GGA-PBEsol gives CaO3W (Pm-3m) a unit-cell volume (Z = 1) of 60.96 Å³.